BaCu2F8 (C2), holes / r2SCAN + spin-orbit coupling (remark: The undoped crystal's own electrons and holes change the coefficient by 10 μV/K or more up to 10¹⁹ per cm³ at 900 K, and the second set's often at heavier doping and lower temperature too. Those values hang on the gap, and on giving electrons and holes the same relaxation time. r2SCAN usually makes a gap too narrow. HSE06 gives these bands a gap of 3.42 eV; The holes are so heavy that they may hop rather than move in bands, which the calculation assumes) / Seebeck coefficient at 600 K (doping 1e+18 per cm³): 819 μV/K / Seebeck coefficient at 600 K (doping 1e+19 per cm³): 620 μV/K / Seebeck coefficient at 600 K (doping 1e+20 per cm³): 422 μV/K / Seebeck coefficient at 600 K (doping 1e+21 per cm³): 219 μV/K
TaNbMn2 (No. 123) / r2SCAN / formation energy: -0.05 eV per atom
Cs2LiFeH6 (No. 164) / r2SCAN / electron mass (in the ab plane): 4.5 m_e / electron mass (along c): 8.9 m_e
MnCrO4 (No. 63), temp. 600 K / r2SCAN+U / cubic forces at classical thermal displacements percent of harmonic: 20 / four phonon percent of heat carrying phonons scattering: 14 / tunnelling percent of conductivity: 13